First-principles data

Task: estimate the r2SCAN result for Rb3TlRu2O8 [P-3m1].
Answer: first-neighbor distance r(Ru–O) 1.74 angstrom, first-neighbor distance r(Tl–O) 2.65 angstrom and first-neighbor distance r(Rb–O) 2.70 angstrom